Computed values

Sc2MgMnC (space group No. 123) was studied in r2SCAN meta-GGA, where its elastic constant (C11) equals 212 GPa, its elastic constant (C12) equals 23.9 GPa, its elastic constant (C13) equals 38.6 GPa, its elastic constant (C33) equals 188 GPa, its elastic constant (C44) equals 79.3 GPa and its elastic constant (C66) equals 54.1 GPa.
C28H16N4O2S2 (space group P-1) was studied in r2SCAN+rVV10, where its quadrupole coupling size (S) equals 28.9 MHz and its highest NQR line (S) equals 15.8 MHz.
MgTaF6 (space group No. 12) was studied in r2SCAN meta-GGA (remark: has imaginary modes; without LO-TO splitting), where its top optical phonon equals 671 cm-1.
Within r2SCAN meta-GGA, NbP4O12 (space group No. 15) is found to have a gap slope with pressure of 23.4 meV/GPa, a calculated gap slope with log volume of -0.63 eV, a calculated least direct gap slope with log volume of -0.58 eV, a log moment slope with log volume of -0.09 and a hydrostatic bulk modulus of 27.1 GPa.
Substitutional Mg on the La site in La3CuGeS7 (space group No. 173) was studied in HSE06 hybrid DFT (remark: further charges may be stable), where its transition level above valence band (0/-1) equals 0.49 eV and its transition level below conduction band (0/-1) equals 2.22 eV.
ScIrGa3 (space group No. 221) was studied in r2SCAN meta-GGA, where its absorption of a small sphere in water (400 to 700 nm) equals 13 μm²/μm³ and its absorption of a small sphere in water (700 to 1350 nm) equals 5.8 μm²/μm³.
Cd2NiPaO6 (space group No. 12) was studied in r2SCAN+U, where its site moments (Ni) equals 1.01 μB.
Within HSE06 hybrid DFT, CsGdS2 (space group No. 194) is found to have a calculated band gap of 3.12 eV.
mullite-type BiMn2O5 was studied in r2SCAN+U, where its electron density of states mass equals 5.8 m_e, its effective density of conduction states at 300 K equals 3.5e+20 per cm³, its distance to the next conduction band of its spin equals 0.00 eV, its hole mass equals 3.2 m_e, its hole density of states mass equals 3.9 m_e and its effective density of valence states at 300 K equals 1.9e+20 per cm³.
Within r2SCAN meta-GGA, Li2BaMg(PO4)2 (space group No. 147) (at 300 K) is found to have a lattice thermal conductivity (a) of 3.5 W/(m K), a lattice thermal conductivity (b) of 3.5 W/(m K) and a lattice thermal conductivity (c) of 2.3 W/(m K).
The (001) facet of Tc6GeSi (space group No. 123) was studied in DFT (PBEsol), where its work function equals 4.59 eV.
Ba3Pt3Zn2 (space group No. 63) was studied in r2SCAN meta-GGA, where its interband ε2 (0.5 eV) equals 35, its interband ε2 (0.75 eV) equals 35, its interband ε2 (1 eV) equals 28, its interband ε2 (1.25 eV) equals 18, its interband ε2 (1.5 eV) equals 15 and its interband ε2 (2 eV) equals 12.
Within r2SCAN+rVV10, C11H13BrN2O (space group P21) is found to have a mean Bader charge (C) of 0.21 e, a mean Bader charge (H) of 0.12 e, a mean Bader charge (O) of -1.27 e, a mean Bader charge (N) of -1.20 e and a mean Bader charge (Br) of -0.10 e.
Rb2As2Se3S (space group No. 1) was studied in r2SCAN+rVV10, where its electron density of states mass equals 2.1 m_e, its effective density of conduction states at 300 K equals 7.5e+19 per cm³, its distance to the next conduction band equals 0.44 eV, its hole mass equals 2.9 m_e, its hole density of states mass equals 6.0 m_e and its effective density of valence states at 300 K equals 3.7e+20 per cm³.
calcite CaCO3 was studied in vdW-DF2, Reuss's bound, as under hydrostatic pressure, where its bulk modulus equals 74 GPa. Measurements on it find a bulk modulus of 74 GPa (calcite).
Within a dielectric-dependent hybrid + spin-orbit coupling, a β-(Al0.25Ga0.75)2O3/β-Al0.75In0.25GaO3 heterostructure, coherently strained to (010)-oriented β-Ga2O3 (remark: this method failed a lab check: barrier for holes) is found to have a hole barrier from the first layer into the second of 0.0528 eV.